DFT results

Crystal  Symmetry  Theory  Calculated minimum direct band gap [eV]
CaMgRb2I6  Pm  HISS  4.365